DFT results

At the r2SCAN+rVV10 with HSE06 band edges level, cubic lead sulfide (100) contacted by cubic PrMg2 (100) (remark: this method failed a lab check: a barrier's change between two metals on one substrate; 4f levels left out) shows a p-type Schottky barrier of 0.15 eV.
According to r2SCAN+rVV10, a neutral Cu vacancy in Cu2HgSnTe4 in I-42m (Cu-rich) has an energy of formation with atoms fixed at their unrelaxed positions of 0.44 eV and a net moment change of 0.0 Bohr magnetons.